DFT results

When C2 Pt1 Sc4 [Cmcm] is calculated with DFT-r2SCAN, the energy above hull (E_hull) is 69 meV atom⁻¹, the cohesive energy (E_coh) is 6.05 eV per atom, the DOS(EF) is 0.62 per eV per atom, the band-structure Sommerfeld coefficient γ_band is 10.15 mJ/(mol K²), the density is 5.86 g/cm3 and the formation energy with SOC is -0.754 eV per atom. We ran DFT-r2SCAN on Ru2 Ta1 Zr1 [P4/mmm] and found that its energy above hull (E_hull) is 59 meV atom⁻¹, its cohesive energy (E_coh) is 7.08 eV per atom, its DOS(EF) is 0.75 per eV per atom, its band-structure Sommerfeld coefficient γ_band is 7.12 mJ/(mol K²), its density is 11.98 g/cm3 and its formation energy with SOC is -0.522 eV per atom. When Mo2 Ta1 Ti1 [P4/mmm] is calculated with DFT-r2SCAN, the energy above hull (E_hull) is 63 meV atom⁻¹, the cohesive energy (E_coh) is 6.07 eV per atom, the DOS(EF) is 1.38 per eV per atom, the band-structure Sommerfeld coefficient γ_band is 13.00 mJ/(mol K²), the density is 10.78 g/cm3 and the formation energy with SOC is -0.100 eV per atom. We ran DFT-r2SCAN on Cr1 Cu3 Pt12 [P4/mmm] and found that its energy above hull (E_hull) is 3 meV atom⁻¹, its cohesive energy (E_coh) is 5.40 eV per atom, its DOS(EF) is 0.91 per eV per atom, its band-structure Sommerfeld coefficient γ_band is 34.4 mJ/(mol K²), its density is 18.46 g/cm3 and its formation energy with SOC is -0.174 eV per atom. When Ag1 Ca2 Ge1 [Fm-3m] is calculated with DFT-r2SCAN, the energy above hull (E_hull) is 47 meV atom⁻¹, the cohesive energy (E_coh) is 3.25 eV per atom, the DOS(EF) is 0.49 per eV per atom, the band-structure Sommerfeld coefficient γ_band is 4.64 mJ/(mol K²) and the density is 4.52 g/cm3. When Au1 Ga1 Ge1 [F-43m] is calculated with DFT-r2SCAN, the energy above hull (E_hull) is 128 meV atom⁻¹, the cohesive energy (E_coh) is 3.40 eV per atom, the DOS(EF) is 0.28 per eV per atom, the band-structure Sommerfeld coefficient γ_band is 1.98 mJ/(mol K²), the density is 9.63 g/cm3 and the formation energy with SOC is -0.044 eV per atom. When Al4 Rh1 Sc5 [P4/mmm] is calculated with DFT-r2SCAN, the energy above hull (E_hull) is 26 meV atom⁻¹, the cohesive energy (E_coh) is 4.59 eV per atom, the DOS(EF) is 0.43 per eV per atom, the band-structure Sommerfeld coefficient γ_band is 10.1 mJ/(mol K²) and the density is 3.88 g/cm3. We ran DFT-r2SCAN on Au1 Cu3 Sn1 [P2_13] and found that its energy above hull (E_hull) is 176 meV atom⁻¹, its cohesive energy (E_coh) is 3.55 eV per atom, its DOS(EF) is 0.39 per eV per atom, its band-structure Sommerfeld coefficient γ_band is 4.55 mJ/(mol K²), its density is 10.74 g/cm3 and its formation energy with SOC is 0.120 eV per atom.